Simulation summary

Task: estimate the GFN1-xTB (tight binding) result for AlGaIn2P4 (space group R3m) (under biaxial strain of -1.6% in the (0001) plane).
Answer: energy relative to the unstrained cell 5.149 meV/atom and mean in-plane stress, positive in tension -2.181 GPa

Task: estimate the LDA result for 2H-Ge ((11-20) in-plane biaxial strain of +4.5%, no out-of-plane cell relaxation).
Answer: energy relative to the unstrained cell 45.70 meV/atom and mean in-plane stress, positive in tension 6.612 GPa

Task: estimate the PBEsol result for AsIn6N5 (space group P31m) (uniaxial strain ε = -0.8% along [11-20]).
Answer: energy relative to the unstrained cell 0.433 meV/atom and uniaxial stress, positive in tension -0.968 GPa

Q: What does PET-OMAD-S (machine-learned potential) give for GaSe2Y3 (space group Immm) (under biaxial strain of +2% in the (001) plane)?
A: The energy relative to the unstrained cell is 6.492 meV/atom and the mean in-plane stress, positive in tension is 2.185 GPa.

Q: What does SG4 give for GeIn2Te (space group I-42d) (under biaxial strain of -0.8% in the (001) plane)?
A: The energy relative to the unstrained cell is 0.788 meV/atom and the mean in-plane stress, positive in tension is -0.453 GPa.

Q: What does MACE-MPA-0+D3(BJ) (machine-learned potential) give for wurtzite BN (applied [1-100]–[11-20] shear of +1.12%)?
A: The energy relative to the unstrained cell is 0.786 meV/atom and the shear stress is 3.914 GPa.

Q: What does PBEsol give for B2BaGeO6 (space group R-3) (uniaxial strain ε = +0.75% along [0001])?
A: The energy relative to the unstrained cell is 0.165 meV/atom and the uniaxial stress, positive in tension is 0.608 GPa.

Q: What does vdW-DF3-opt1 give for Cu2ScAlSe4 (space group I-42m) (+1% biaxial strain in the (001) plane)?
A: The energy relative to the unstrained cell is 0.814 meV/atom and the mean in-plane stress, positive in tension is 0.663 GPa.

Q: What does PET-OMAD-S+D3(BJ) (machine-learned potential) give for Ca2Cl6Pb (space group P-31m) ((0001) in-plane biaxial strain of +1.5%, no out-of-plane cell relaxation)?
A: The energy relative to the unstrained cell is 2.288 meV/atom and the mean in-plane stress, positive in tension is 0.884 GPa.

Task: estimate the rSCAN result for LuMgNO (space group P4/mmm) (under biaxial strain of +3% in the (110) plane).
Answer: energy relative to the unstrained cell 23.01 meV/atom and mean in-plane stress, positive in tension 10.00 GPa

Q: What does r2SCAN give for GaInO4Zn (space group R3m) (uniaxial strain ε = -0.75% along [1-100])?
A: The energy relative to the unstrained cell is 0.343 meV/atom and the uniaxial stress, positive in tension is -1.243 GPa.

Task: estimate the PET-MAD-S 1.6 (machine-learned potential) result for MgAg2Al2 (space group C2/m) (+3.6% biaxial strain in the (001) plane).
Answer: energy relative to the unstrained cell 18.32 meV/atom and mean in-plane stress, positive in tension 4.598 GPa

Q: What does r2SCAN give for Cs5F2H3 (space group C2/m) (under biaxial strain of -2.4% in the (001) plane)?
A: The energy relative to the unstrained cell is 3.214 meV/atom and the mean in-plane stress, positive in tension is -0.741 GPa.

Task: estimate the r2SCAN+D4 result for CsCl-type HK (space group Pm-3m) (under biaxial strain of +1.2% in the (001) plane).
Answer: energy relative to the unstrained cell 0.920 meV/atom and mean in-plane stress, positive in tension 0.637 GPa

Q: What does PET-OMat-S (machine-learned potential) give for Fe3Pd5 (space group P4/mmm) (-0.8% uniaxial strain along [100])?
A: The energy relative to the unstrained cell is 1.899 meV/atom and the uniaxial stress, positive in tension is -2.960 GPa.

Task: estimate the r2SCAN result for Cd3Se7Zn4 (space group R3m) ((0001) in-plane biaxial strain of +2%, no out-of-plane cell relaxation).
Answer: energy relative to the unstrained cell 7.873 meV/atom and mean in-plane stress, positive in tension 2.388 GPa

Task: estimate the r2SCAN result for CaC2-type C2Sr (under biaxial strain of -1.2% in the (110) plane).
Answer: energy relative to the unstrained cell 2.870 meV/atom and mean in-plane stress, positive in tension -1.989 GPa

Task: estimate the PBEsol result for B2 CoGa (uniaxial strain ε = +1% along [001]).
Answer: energy relative to the unstrained cell 0.312 meV/atom and uniaxial stress, positive in tension 0.731 GPa

Q: What does r2SCAN give for Ba2O6SbSc (space group Fm-3m) (under biaxial strain of +1.5% in the (001) plane)?
A: The energy relative to the unstrained cell is 5.804 meV/atom and the mean in-plane stress, positive in tension is 4.318 GPa.

Task: estimate the SevenNet-l3i5 (machine-learned potential) result for D022 Pd3V (space group I4/mmm) (applied [100]–[001] shear of +3%).
Answer: energy relative to the unstrained cell 3.437 meV/atom and shear stress 2.494 GPa

Task: estimate the PET-OMat-S (machine-learned potential) result for CoNi4Pt3 (space group Imm2) (under biaxial strain of -1% in the (100) plane).
Answer: energy relative to the unstrained cell 2.059 meV/atom and mean in-plane stress, positive in tension -2.658 GPa

Task: estimate the MACE-MPA-0 (machine-learned potential) result for KNa2O3PS (space group Cm) (under biaxial strain of -0.5% in the (001) plane).
Answer: energy relative to the unstrained cell 0.142 meV/atom and mean in-plane stress, positive in tension -0.266 GPa

Task: estimate the PET-OMat-S+D3(BJ) (machine-learned potential) result for delafossite CuAlO2 (space group R-3m) (+3% biaxial strain in the (10-10) plane).
Answer: energy relative to the unstrained cell 24.70 meV/atom and mean in-plane stress, positive in tension 12.43 GPa

Task: estimate the SCAN+rVV10 result for Mg3N2 (space group P63/mmc) (+3% biaxial strain in the (0001) plane, other dimensions held).
Answer: energy relative to the unstrained cell 20.49 meV/atom and mean in-plane stress, positive in tension 8.418 GPa